Calculated properties

According to DFT (PBEsol), PbHg4SeTe4 [Imm2] has a unit cell volume of 708.3 Å³ and a number of atoms in the cell of 20. At the SevenNet-0 (machine-learned potential) level, Cs2BaCdAs2 [C2] shows a unit cell volume (Z = 8) of 1934 Å³.